DFT results

When the (11-20) surface of NaCa3RuO6 (space group R-3c) (on: anion) is calculated with r2SCAN meta-GGA, the E_ads(H) on an anion is -0.74 eV. We ran r2SCAN meta-GGA on the (110) face of monoclinic AlNbO₄ (on: anion) and found that its E_ads(H) on an anion is 0.23 eV.